With DFT (r2SCAN), we obtain for BaSbAsO6 (P312) a unit cell volume (Z = 1) of 132.3 Å³.

Calculations on CaMgGa2Al (F222) with TM yield a cell volume (20 atoms) of 406.1 Å³.

With r²SCAN+U, we obtain for monoclinic Rb$_3$Co$_2$O$_5$ (P2$_1$/m) a conventional cell volume (Z = 2) of 371.6 Å³.

With DFT (r2SCAN), we obtain for monoclinic NiPd$_3$Si$_4$ (P2$_1$/m) a unit cell volume of 225.4 Å³, a number of atoms in the cell of 16 and a volume per atom of 14.09 Å³.

Calculations on full-Heusler ScPd$_2$Sn with SCAN+rVV10 yield a unit cell volume (Z = 4) of 275.1 Å³.

With hybrid DFT (HSE06), we obtain for orthorhombic GaCr$_3$O$_6$ (Pna2$_1$) a cell volume of 402.8 Å³ and a number of formula units Z of 4.

Calculations on orthorhombic LaAlO$_3$ (Imma) with MACE-MPA-0+D3(BJ) (machine-learned potential) yield a unit cell volume (20 atoms) of 218.9 Å³ and a volume per atom of 10.94 Å³.

Calculations on ZrCoBi (F-43m) with DFT (PBEsol) yield a volume of the conventional unit cell (12 atoms) of 231.5 Å³ and a volume per atom of 19.29 Å³.

Calculations on tetragonal AcRhSi$_3$ (I4mm) with DFT (r2SCAN) yield a volume of the conventional unit cell (10 atoms) of 189.1 Å³.

Calculations on trigonal Al$_4$SeS$_3$ (P3m1) with PBE+D3(BJ) yield a unit cell volume of 177.3 Å³ and a number of formula units Z of 1.

Calculations on tetragonal BaAg$_4$Sb$_2$ (P4$_2$/mnm) with DFT (PBEsol) yield a unit cell volume (14 atoms) of 323.0 Å³.

With CHGNet 0.3.0+D3(BJ) (machine-learned potential), we obtain for cubic Cd$_4$Te$_3$S (P$\bar{4}$3m) a unit cell volume of 256.9 Å³ and a number of formula units Z of 1.

Calculations on orthorhombic LaAgOS (Cmme) with WC yield a unit cell volume of 305.2 Å³ and a number of formula units Z of 4.

With DFT (PBEsol), we obtain for Pb3CdTe4 (C2/m) a cell volume of 506.7 Å³, a number of atoms in the cell of 16 and a volume per atom of 31.67 Å³.

With DFT (r2SCAN), we obtain for hexagonal Re$_2$GaC (P6$_3$/mmc) a unit cell volume (Z = 2) of 99.36 Å³.

With DFT (r2SCAN), we obtain for tetragonal ZnLuAlTe$_4$ (I$\bar{4}$) a cell volume V of 488.7 Å³ and a number of formula units Z of 2.